{"compound": "crystalline borazine (BH₂N)", "method": "HSE06+D3(BJ)", "volume of the conventional unit cell (Z = 12) [Å³]": 453.6}
{"compound": "RuRh3", "space_group": "Cmmm", "method": "DFT-r2SCAN", "volume of the conventional unit cell [Å³]": 109.3, "number of atoms in the cell": 8, "volume per atom [Å³]": 13.66}
{"compound": "Hf₆N₅", "space_group": "C2/m", "method": "PET-MAD-S 1.6 (machine-learned potential)", "volume of the conventional unit cell (Z = 2) [Å³]": 277.2}
{"compound": "Cd₅S₂Se₃", "space_group": "I4̄m2", "method": "r²SCAN+D3(BJ)", "volume of the conventional unit cell [Å³]": 539.6, "number of formula units Z": 2}
{"compound": "KBa2PdH5", "space_group": "I4/mcm", "method": "DFT-r2SCAN", "volume of the conventional unit cell (Z = 4) [Å³]": 673.2}
{"compound": "NScY₂Zn", "space_group": "P4/mmm", "method": "DFT-HSE06", "volume of the conventional unit cell (5 atoms) [Å³]": 100.7}
{"compound": "Al₂TiW", "space_group": "I4/mmm", "method": "DFT-PBEsol", "volume of the conventional unit cell (8 atoms) [Å³]": 122.0}
{"compound": "Sc3NiGa3Si2", "space_group": "P-62m", "method": "DFT-r2SCAN", "volume of the conventional unit cell (9 atoms) [Å³]": 145.8}